Computed values

perovskite yttrium scandate, O vacancy hopping, ion charge: -2, path: the easiest / HSE06 on a learned potential's paths / migration barrier 0.53 eV
CsCl-type cesium bromide, Br vacancy hopping, +1 charge state / RPA+ on r²SCAN's orbitals (remark: not checked against measurements) / hopping barrier ΔE<sub>m</sub> for the shortest site-to-site jump (4.33 Å) 0.35 eV
β-vanadium pentoxide, O vacancy hopping, ion charge: -2, path: the easiest / HSE06 on a learned potential's paths / migration barrier 0.95 eV
rutile germanium dioxide, interstitial Hf (Hf<sub>i</sub>) diffusion, +4 charge state / HSE (remark: In r2SCAN a form with the displaced host atom further from the guest, or the host further rearranged, lies up to 0.7 eV below the lowest compact form) / migration barrier E<sub>m</sub> in the [0 0 1] direction 1.94 eV
polar orthorhombic hafnium oxide, interstitial Zr (Zr<sub>i</sub>) diffusion, +2 charge state, unpaired electrons: 2 / HSE (remark: The search reached its limit of time before it had tried every likely hop, so a lower path is likelier than usual; r2SCAN's barrier changed by +0.51 eV from the smaller supercell to the larger, so it may not be converged in the cell's size; If the spin changes on the way, to 0 unpaired electrons, the barrier in r2SCAN could be as low as 2.00 eV; If the spin changes on the way, to 0 unpaired electrons, the barrier in HSE06 could be as low as 2.05 eV) / migration barrier in the (0 1 0) plane 2.84 eV
GaAs [F-43m], Be migration by the interstitial mechanism, zinc-blende, charge +2 / HSE / E<sub>mig</sub> for 3D diffusion 0.74 eV
rutile titanium dioxide, vacancy-assisted diffusion of substitutional In on Ti sites, -5 charge state / HSE (remark: The guest and the vacancy have formal charges of one sign, so they may repel, and be kept together only by the definition) / E<sub>mig</sub> for 3D diffusion 1.78 eV / highest transition-state energy among solute hops 1.78 eV
aluminum arsenide, interstitial Ar (Ar<sub>i</sub>) diffusion, neutral / RPA+ on HSE06's orbitals / barrier to long-range migration in 3D 1.21 eV
rock-salt tantalum carbide, vacancy-assisted diffusion of substitutional Co on Ta sites / r²SCAN (remark: The search reached its limit of time before it had tried every likely hop, so a lower path is likelier than usual; The lowest form has the vacancy as far from the guest as the definition allows, so they may repel, and be kept together only by the definition) / E<sub>mig</sub> for 3D diffusion 4.17 eV / highest transition-state energy among solute hops 1.28 eV
ZnO [P63mc], Si migration by the interstitial mechanism, wurtzite, charge +4 / HSE / migration barrier in the (0 0 1) plane 2.38 eV
rock-salt calcium sulfide, S vacancy hopping, +2 charge state / RPA+ on HSE06's orbitals (remark: not checked against measurements) / hopping barrier ΔE<sub>m</sub> for the shortest site-to-site jump (4.03 Å) 2.02 eV
β-silicon nitride, interstitial Sb (Sb<sub>i</sub>) diffusion, +1 charge state / HSE / migration barrier E<sub>m</sub> in the [0 0 1] direction 0.10 eV
magnesium oxide, interstitial As (As<sub>i</sub>) diffusion, +3 charge state / CCSD(T) embedded in RPA+ (remark: this method missed its lab check) / barrier to long-range migration in 3D 2.02 eV
diamond-cubic carbon, vacancy-assisted diffusion of substitutional B on C sites, -2 charge state, unpaired electrons: 1 / RPA+ on r²SCAN's orbitals (remark: The program warned of lost_moment; this method missed its lab check) / barrier to long-range migration in 3D 3.53 eV
hafnium titanium nitride (HfTiN<sub>2</sub>) [#123], N vacancy hopping, path: the easiest / r²SCAN on a learned potential's paths / migration barrier 2.14 eV
BN, Br migration by the interstitial mechanism, zinc-blende, charge +1 / HSE (remark: this method missed its lab check) / barrier to long-range migration in 3D 5.77 eV
BAs [F-43m], Ru migration by the interstitial mechanism, zinc-blende, charge 0, unpaired electrons: 2 / r²SCAN / E<sub>mig</sub> for 3D diffusion 2.10 eV